Calculated properties

DFT-HSE06 gives Lu1 O6 Sr2 U1 (space group Fm-3m) a max. abs. magnetic moment per U atom (within atomic spheres) of 0.85 Bohr magnetons.
DFT-HSE06 predicts that As2 Cu1 O7 Pb1 (space group P2$_1$/c) has a max. abs. magnetic moment per Cu atom (within atomic spheres) of 0.77 Bohr magnetons.
DFT-HSE06 predicts that CuC$_2$O$_2$N$_2$H$_{10}$Cl$_2$ (space group P-1) has a max. abs. magnetic moment per Cu atom (within atomic spheres) of 0.69 Bohr magnetons.
DFT-HSE06 predicts that KFeB4O6F3 (space group P21/c) has a max. abs. magnetic moment per Fe atom (within atomic spheres) of 3.51 Bohr magnetons.